{"formula": "PbSnLa4O10", "sg": "P2/m, monoclinic", "xc": "PET-OMat-S (machine-learned potential)", "volume of the unit cell (16 atoms) [Å³]": 227.0}
{"formula": "Al2GaSb3", "sg": "Imm2, orthorhombic", "xc": "PET-OMat-S (machine-learned potential)", "volume of the unit cell (12 atoms) [Å³]": 362.0, "volume per atom [Å³]": 30.17}
{"formula": "Tm5SiS5", "sg": "C2/m, monoclinic", "xc": "r²SCAN", "volume of the unit cell (Z = 2) [Å³]": 497.0}
{"formula": "SrLi2Pt", "sg": "Cmcm", "xc": "r²SCAN", "volume of the unit cell [Å³]": 362.6, "number of formula units Z": 4}
{"formula": "Hf5ZnCs2N8", "sg": "P2/m, monoclinic", "xc": "r²SCAN", "volume of the unit cell [Å³]": 227.5, "number of formula units Z": 1}
{"formula": "WSc2O6", "sg": "P2/c, monoclinic", "xc": "r²SCANh", "volume of the unit cell [Å³]": 389.2, "number of atoms in the cell": 36}
{"formula": "BiSbSeTe2", "sg": "C2/m, monoclinic", "xc": "PBE+D3(BJ)", "volume of the unit cell [Å³]": 614.5, "number of atoms in the cell": 20}
{"formula": "SnIn3Pt2Ca2", "sg": "Cm, monoclinic", "xc": "r²SCAN", "volume of the unit cell (Z = 2) [Å³]": 362.4}
{"formula": "BaSrCuO3", "sg": "Imm2", "xc": "GGA-PBE", "volume of the unit cell [Å³]": 197.1, "number of formula units Z": 2}
{"formula": "Sr4SeTe3", "sg": "Cmmm", "xc": "AM05", "volume of the unit cell [Å³]": 561.2, "number of formula units Z": 2, "volume per atom [Å³]": 35.07}
{"formula": "Cr2C3N6", "sg": "C2/m, monoclinic", "xc": "r²SCAN+rVV10", "volume of the unit cell [Å³]": 239.6, "number of atoms in the cell": 22}
{"formula": "CoTa2O6", "sg": "P42/mnm", "xc": "PBE0", "volume of the unit cell (18 atoms) [Å³]": 206.1, "volume per atom [Å³]": 11.45}
{"formula": "Zn2SSe", "sg": "Cm", "xc": "rev-vdW-DF2", "volume of the unit cell (16 atoms) [Å³]": 347.6}
{"formula": "RuTi4Zr", "sg": "C2/m, monoclinic", "xc": "r²SCAN", "volume of the unit cell [Å³]": 206.8, "number of atoms in the cell": 12}
{"formula": "RuBaO2N", "sg": "Cmcm, orthorhombic", "xc": "r²SCAN+rVV10", "volume of the unit cell [Å³]": 287.2, "number of formula units Z": 4}
{"formula": "Rh3As2", "sg": "P-3m1, trigonal", "xc": "DFT-LDA", "volume of the unit cell [Å³]": 75.33, "number of formula units Z": 1}
{"formula": "wurtzite CdO", "xc": "GGA-PBE", "volume of the unit cell [Å³]": 68.15, "number of atoms in the cell": 4, "volume per atom [Å³]": 17.04}
{"formula": "Ca3(BH4)3(BO3)", "sg": "Cmc21", "xc": "r²SCAN", "volume of the unit cell (Z = 4) [Å³]": 839.5}
{"formula": "SrAl", "sg": "R-3m", "xc": "HSE", "volume of the unit cell (hexagonal axes) [Å³]": 445.4, "number of atoms in the cell": 12}
{"formula": "SnCuP2", "sg": "I-42d, tetragonal", "xc": "r²SCAN", "volume of the unit cell (16 atoms) [Å³]": 336.8}
{"formula": "ZnIrBa2O6", "sg": "Fm-3m, cubic", "xc": "AM05+U", "remark": "not the ground state", "volume of the unit cell (Z = 4) [Å³]": 510.1}
{"formula": "L12 Pt3Fe", "sg": "Pm-3m, cubic", "xc": "r²SCAN", "volume of the unit cell (4 atoms) [Å³]": 58.56}
{"formula": "In3AgAs2S2", "sg": "P-4m2, tetragonal", "xc": "DFT-LDA", "volume of the unit cell (Z = 1) [Å³]": 203.6, "volume per atom [Å³]": 25.45}
{"formula": "LaNi4Ga", "sg": "Cmmm", "xc": "r²SCAN+rVV10", "volume of the unit cell (Z = 2) [Å³]": 172.7, "volume per atom [Å³]": 14.39}
{"formula": "MgAs2", "sg": "I4122, tetragonal", "xc": "r²SCAN", "volume of the unit cell (Z = 4) [Å³]": 289.6}
{"formula": "TaAlO4", "sg": "Cmc21, orthorhombic", "xc": "MACE-MPA-0 (machine-learned potential)", "volume of the unit cell [Å³]": 293.9, "number of formula units Z": 4, "volume per atom [Å³]": 12.25}
{"formula": "Zn2CdMg2S5", "sg": "I-4m2, tetragonal", "xc": "r²SCANh", "volume of the unit cell [Å³]": 437.0, "number of formula units Z": 2}
{"formula": "Sc3Ru2Ir", "sg": "P4/mmm", "xc": "r²SCAN+rVV10", "volume of the unit cell [Å³]": 96.99, "number of atoms in the cell": 6, "volume per atom [Å³]": 16.16}
{"formula": "Cu2SbSe4", "sg": "I-42m, tetragonal", "xc": "GGA-PBEsol", "volume of the unit cell [Å³]": 323.3, "number of atoms in the cell": 14}
{"formula": "Al2GaN3", "sg": "P3m1, trigonal", "xc": "PET-OMAD-S (machine-learned potential)", "volume of the unit cell [Å³]": 64.74, "number of atoms in the cell": 6, "volume per atom [Å³]": 10.79}
{"formula": "RhBa2", "sg": "R-3m, rhombohedral", "xc": "GGA-PBE", "volume of the unit cell (hexagonal axes) [Å³]": 385.7, "number of atoms in the cell": 9}
{"formula": "Ta2Sn2C", "sg": "R-3m", "xc": "GGA-PBE", "volume of the unit cell (hexagonal axes, Z = 3) [Å³]": 289.3, "volume per atom [Å³]": 19.29}